tetragonal WRh3Al2 (space group P4/mmm, No. 123); r2SCAN meta-GGA; cell volume: 81.82 Å³; number of formula units Z: 1
orthorhombic La3NTe (space group Cmcm, No. 63); r²SCAN+rVV10; cell volume (20 atoms): 530.8 Å³
tetragonal MgCoGe (space group P4/nmm, No. 129); DFT (PBEsol); cell volume (Z = 2): 90.34 Å³; volume per atom: 15.06 Å³
rhombohedral LiMg (space group R-3m, No. 166); DFT (PBE); cell volume (hexagonal axes, Z = 3): 126.5 Å³; volume per atom: 21.08 Å³
tetragonal ZnGaAlO4 (space group I-4, No. 82); r²SCAN+D3(BJ); cell volume: 171.5 Å³; number of formula units Z: 2
Zr3Co2Cu (space group P4/mmm); MACE-MPA-0 (machine-learned potential); cell volume: 100.2 Å³; number of atoms in the cell: 6; volume per atom: 16.69 Å³
tetragonal Ti5Ir4Al (space group P4/mmm, No. 123); HSE06 hybrid DFT; cell volume: 149.3 Å³; number of formula units Z: 1; volume per atom: 14.93 Å³
monoclinic Ag6Ga2Sn (space group C2/c, No. 15); r2SCAN meta-GGA; cell volume (Z = 4): 660.6 Å³; volume per atom: 18.35 Å³